DFT results

LaNiPt4 (space group P6/mmm) by r2SCAN meta-GGA -> unit cell volume 321.1 Å³, number of formula units Z 3
Zn$_{2}$SeTe (space group P3m1) by Stillinger-Weber (force field) -> unit cell volume 102.6 Å³, number of formula units Z 1
VCsF$_{6}$ (space group F-43m) by r²SCAN+rVV10 -> cell volume 689.6 Å³, number of atoms in the cell 32, volume per atom 21.55 Å³
Rh4Sb4SeS3 (space group R3) by DFT (PBEsol) -> volume of the conventional unit cell (hexagonal axes, 36 atoms) 663.3 Å³
Mg (space group Pm-3n) by r2SCAN meta-GGA -> unit-cell volume 184.4 Å³, number of atoms in the cell 8
AlB2-type MgB$_{2}$ by DFT (PBE) -> volume of the unit cell (Z = 1) 28.79 Å³, volume per atom 9.598 Å³
Zn3BeSe4 (space group P-43m) by r2SCAN meta-GGA -> unit cell volume 170.1 Å³, number of formula units Z 1, volume per atom 21.26 Å³
SnHgCs$_{2}$Se$_{4}$ (space group I-4) by HSE06 hybrid DFT -> volume of the unit cell 594.7 Å³, number of atoms in the cell 16, volume per atom 37.17 Å³
CsHTe (space group P21/m) by HSE06 hybrid DFT -> unit cell volume 247.5 Å³, number of atoms in the cell 6, volume per atom 41.24 Å³
YRbO$_{2}$ (space group R-3m) by r2SCAN meta-GGA -> unit cell volume (hexagonal axes, Z = 3) 205.0 Å³
Pb$_{3}$S$_{2}$Se (space group Immm) by HSE06 hybrid DFT -> unit cell volume (Z = 2) 330.1 Å³
WMoS4 (space group P-6m2) by PBE+D3(BJ) -> unit cell volume (6 atoms) 104.0 Å³